When BaGa2O3S (Imm2) is calculated with r2SCAN, the unit-cell volume (Z = 4) is 489.2 Å³.
We ran r2SCAN on Na₄NpO₅ (I4/m, No. 87) and found that its unit-cell volume (Z = 2) is 257.3 Å³.
When Nb₃Ru (Fm3̄m, No. 225) is calculated with SOGGA, the unit-cell volume (16 atoms) is 257.6 Å³.
When Nb3C2 (R-3m) is calculated with r2SCAN, the unit-cell volume (hexagonal axes, Z = 3) is 194.7 Å³.
We ran r²SCAN+U on manganese dioxide (I4₁/amd, No. 141) and found that its unit-cell volume is 122.5 Å³ and its number of formula units Z is 4.
We ran Tersoff (force field) on GeSi₇ (Amm2, No. 38) and found that its unit-cell volume is 325.3 Å³ and its number of formula units Z is 2.
When ZnSiTe₃ (Pcca, No. 54) is calculated with r²SCAN+rVV10, the unit-cell volume is 644.6 Å³ and the number of atoms in the cell is 20.
When Ag₂HfO₃ (P6₃cm, No. 185) is calculated with r2SCAN, the unit-cell volume (24 atoms) is 365.8 Å³.
We ran GAM on HfPd₃Zn₂ (P4/mmm, No. 123) and found that its unit-cell volume (Z = 1) is 98.28 Å³.
When t-tellurium is calculated with r2SCAN, the unit-cell volume (3 atoms) is 108.6 Å³.
We ran rVV10 on C₄H₁₀N₂S₄ (P2₁/c, No. 14) and found that its unit-cell volume (Z = 2) is 494.5 Å³.
When HfAl2Si (I-4m2) is calculated with MACE-MPA-0 (machine-learned potential), the unit-cell volume is 129.4 Å³ and the number of formula units Z is 2.
When Zn₂HfSnO₆ (R3, No. 146) is calculated with HSE06, the unit-cell volume (hexagonal axes) is 345.7 Å³ and the number of formula units Z is 3.
We ran MACE-MPA-0 (machine-learned potential) on In₅N₂P₂As (R3m, No. 160) and found that its unit-cell volume (hexagonal axes) is 679.8 Å³, its number of formula units Z is 3 and its volume per atom is 22.66 Å³.
When YZrAl4 (F-43m) is calculated with SOGGA, the unit-cell volume (24 atoms) is 442.8 Å³.
When cuprous phosphide (Pm3̄m, No. 221) is calculated with optB88-vdW, the unit-cell volume is 86.76 Å³ and the number of formula units Z is 1.
We ran WC on MgLiCuZn (F4̄3m, No. 216) and found that its unit-cell volume is 229.8 Å³ and its number of atoms in the cell is 16.
When KAlTe₂ (C2/c, No. 15) is calculated with SevenNet-l3i5 (machine-learned potential), the unit-cell volume (16 atoms) is 609.0 Å³.
When In₅GaAs₆ (P3m1, No. 156) is calculated with PBEsol, the unit-cell volume is 327.9 Å³ and the number of formula units Z is 1.
We ran CHGNet 0.3.0 (machine-learned potential) on CeAsS (P4/nmm) and found that its unit-cell volume (Z = 2) is 131.2 Å³.
We ran PET-OMat-S (machine-learned potential) on Rb2LiMoF6 (Fm-3m) and found that its unit-cell volume is 618.8 Å³ and its number of formula units Z is 4.
We ran r2SCAN on Sc₁₀Ga₃Te₃ (P6̄2m, No. 189) and found that its unit-cell volume (16 atoms) is 346.7 Å³.
We ran PBEsol on Rb₂K₂BeP₂ (R3m, No. 160) and found that its unit-cell volume (hexagonal axes) is 696.6 Å³, its number of formula units Z is 3 and its volume per atom is 33.17 Å³.
When CdHg3S2Te2 (Cmm2) is calculated with Stillinger-Weber (force field), the unit-cell volume is 465.2 Å³, the number of formula units Z is 2 and the volume per atom is 29.08 Å³.